Calculated properties

We ran r2SCAN meta-GGA on tetragonal YRe4B4 (space group P42/n) and found that its contribution of boron p states to the DOS at the Fermi energy is 0.044 per eV per atom of any kind.